Simulation summary

- La2CoIr3Ge4 (P-4m2): r2SCAN log moment slope with log volume 1.99, hydrostatic bulk modulus 146 GPa
- CaCoNi2Ga4 (R-3m): r2SCAN log moment slope with log volume 0.63, hydrostatic bulk modulus 85.8 GPa